Simulation summary

- orthorhombic magnesium mercury telluride (MgHgTe₂) (space group Pmn2₁): r2SCAN unit-cell volume 276.9 Å³, number of formula units Z 2
- rhombohedral intermetallic Sc₃Bi₂ (space group R-3m): PET-OMAD-S (machine-learned potential) unit cell volume (hexagonal axes) 778.3 Å³, number of atoms in the cell 30
- tetragonal FeMnSbO₆ (space group P4₂nm): PBE+U unit cell volume (18 atoms) 196.2 Å³
- tetragonal calcium cobalt copper oxide (CaCoCu₂O₄) (space group P4/mmm): CHGNet 0.3.0 (machine-learned potential) conventional cell volume 99.90 Å³, number of atoms in the cell 8, volume per atom 12.49 Å³
- cubic europium telluride (EuTe) (space group Fm-3m): MACE-MPA-0 (machine-learned potential) unit-cell volume 277.9 Å³, number of atoms in the cell 8
- Cs2LiLa(BO3)2 (space group Pbcm): r2SCAN conventional cell volume 765.6 Å³, number of formula units Z 4, volume per atom 15.95 Å³
- hexagonal magnesium platinum gallium germanide (Mg₄Pt₂GaGe) (space group P-6m2): PBEsol cell volume (Z = 1) 140.5 Å³, volume per atom 17.57 Å³
- monoclinic intermetallic RhPt₅ (space group C2/m): PBEsol unit cell volume (12 atoms) 177.4 Å³
- trigonal rubidium silver selenide (RbAg₃Se₂) (space group P-3m1): r2SCAN cell volume 188.2 Å³, number of formula units Z 1
- orthorhombic CrSbS₃ (space group Pnma): r2SCAN unit cell volume (20 atoms) 417.8 Å³
- trigonal manganese zinc selenide (MnZnSe₂) (space group P3m1): PET-OMat-S (machine-learned potential) cell volume V (Z = 1) 99.09 Å³
- tetragonal strontium oxide (SrO₂) (space group I4/mmm): revTPSS cell volume 83.88 Å³, number of atoms in the cell 6
- monoclinic intermetallic TiTaNb₄ (space group C2/m): r2SCAN unit-cell volume 214.1 Å³, number of formula units Z 2
- cubic CdTe: Stillinger-Weber (force field) unit cell volume (8 atoms) 271.9 Å³, volume per atom 33.98 Å³
- cubic LiPF₆ (space group Fm-3m): PBEsol cell volume (32 atoms) 392.3 Å³
- 6H-ZnS: r²SCAN+D4 volume of the conventional unit cell 232.2 Å³, number of atoms in the cell 12
- orthorhombic intermetallic La₂Pt₃ (space group Immm): r2SCAN unit cell volume 230.2 Å³, number of atoms in the cell 10, volume per atom 23.02 Å³
- trigonal Al₄As₃Sb (space group P3m1): SevenNet-l3i5+D3(BJ) (machine-learned potential) volume of the unit cell 194.6 Å³, number of formula units Z 1
- tetragonal InGa₂P₂As (space group I-4m2): GFN1-xTB (tight binding) unit cell volume (Z = 2) 283.8 Å³
- cubic rubidium sodium iridium oxide (Rb₂NaIrO₆) (space group Fm-3m): r2SCAN cell volume (40 atoms) 601.1 Å³
- tetragonal intermetallic ZrTiAg (space group I4mm): LDA conventional cell volume (Z = 2) 108.0 Å³
- Ca4BiTe2I (space group I4/mmm): PBEsol unit cell volume (16 atoms) 514.0 Å³, volume per atom 32.12 Å³
- hcp Fe: SevenNet-l3i5 (machine-learned potential) unit-cell volume (2 atoms) 20.55 Å³, volume per atom 10.28 Å³
- SrPt2GeAl (space group I-4m2): rev-vdW-DF2 cell volume 201.1 Å³, number of formula units Z 2, volume per atom 20.11 Å³